crystal, space group, theory, result
BaYLiS3, "P21/m, no. 11", hybrid DFT (HSE06), average electron effective mass 0.46 m₀
HgPuO2(TeO3)2, "C2/m, no. 12", r2SCAN+rVV10, E_exf 40.4 meV/Å^2; energy per atom required to isolate a layer from the bulk 108 meV atom⁻¹; ionisation energy I of the free-standing layer 5.58 eV